Computed values

Compound	Space group	Functional	Result
Be1 F6 Ge1	R$\bar{3}$	DFT-r2SCAN	cell volume per atom 9.8 A^3/atom
Ag2 Al1 Li1	Fm$\bar{3}$m	DFT (LDA)	bulk modulus B$_{0}$ 96 GPa